Calculated properties

According to HSE06, a substitutionally disordered alloy of Cu2HgSnTe2.5S1.5 (I-42m, #121) has an energy gap to the conduction band edge at the zone-boundary point k = (0.5, 0.5, 0) of 0.71 eV.
According to HSE06, a substitutionally disordered alloy of La0.375Bi0.625VO4 (I4_1/amd, #141) has an Eg to the CB edge at Γ of 4.37 eV and an energy gap to the conduction band edge at the zone-boundary point k = (0.5, 0, 0.5) of 4.42 eV.
At the HSE06 level, a substitutionally disordered alloy of Al3.778In0.222C3 (R-3m, #166) shows an energy gap to the conduction band edge at the zone-boundary point k = (0, 0.5, 1) of 2.17 eV.
According to HSE06, a substitutionally disordered alloy of In6.25Ga0.75Te10 (R32, #155) has an energy gap to the conduction band edge at the zone-boundary point k = (0.5, 0, 0.5) of 1.82 eV and a band gap from the valence band maximum to the conduction band edge near k = (0, 0.6, 0.48) of 1.83 eV.